DFT results

* zinc indium sulfide (Zn₅In₂S₈) [C2, No. 5]: r²SCAN cell volume (30 atoms) 651.6 Å³
* thallium cadmium neptunium oxide (Tl₃CdNp₂O₉) [P-3m1, No. 164]: r²SCAN+U volume of the conventional unit cell (15 atoms) 234.5 Å³
* gallium aluminum nitride (Ga₂AlN₃) [Imm2, No. 44]: r²SCAN cell volume V (12 atoms) 133.0 Å³, volume per atom 11.08 Å³
* SrSCl [Immm, No. 71]: r²SCAN+rVV10 volume of the unit cell 324.8 Å³, number of formula units Z 4
* silver vanadium tungsten oxide (AgVWO₆) [Cc, No. 9]: r²SCAN cell volume (Z = 4) 536.4 Å³
* nickel titanium oxide (Ni₆TiO₈) [Fm-3m, No. 225]: r²SCAN+U unit cell volume 587.4 Å³, number of atoms in the cell 60, volume per atom 9.790 Å³
* intermetallic Pd₂AgGa [Immm, No. 71]: r²SCAN unit-cell volume 363.8 Å³, number of formula units Z 6
* Ta3Co2Rh3 [Cmmm]: r²SCAN+rVV10 volume of the conventional unit cell 227.7 Å³, number of atoms in the cell 16, volume per atom 14.23 Å³
* Pb4SeTe3 [P4/mmm]: HSE unit cell volume 267.1 Å³, number of atoms in the cell 8, volume per atom 33.38 Å³
* intermetallic Sc₈CuRuRh₂ [I4/mmm, No. 139]: HSE conventional cell volume (24 atoms) 479.5 Å³
* cesium strontium beryllium fluoride (Cs₂SrBe₂F₈) [R-3m, No. 166]: SevenNet-0+D3(BJ) (machine-learned potential) conventional cell volume (hexagonal axes, 39 atoms) 627.4 Å³
* Sc₆Se₂S [P2₁/c, No. 14]: r²SCAN volume of the conventional unit cell 376.2 Å³, number of atoms in the cell 18, volume per atom 20.90 Å³